Simulation summary

UTc₂Sb [Fm3̄m, No. 225] by PBE => volume of the conventional unit cell 295.2 Å³, number of atoms in the cell 16
BaMnCoP₂ [I4̄m2, No. 119] by PET-OMat-S (machine-learned potential) => cell volume 184.2 Å³, number of atoms in the cell 10, volume per atom 18.42 Å³
Au₆SnBi [Pmm2, No. 25] by PET-MAD-S 1.6 (machine-learned potential) (remark: doubtful: it relaxed to a cell whose proportions differ from the given one's by over 8%) => unit cell volume 165.5 Å³, number of formula units Z 1
YMnIrSi₂ [I4̄m2, No. 119] by r²SCAN => conventional cell volume 163.3 Å³, number of formula units Z 2